Calculated properties

ordered Sn0.5Ge0.5O2 (space group Pbcn, No. 60), gap: HSE06, wavelength: 589, thickness: 500; r2SCAN with independent particles and HSE06's gap, where absorption reaches 1 per μm (remark: by direct transitions alone, 0.16 eV above the indirect gap); E(α = 1 μm⁻¹): 3.68 eV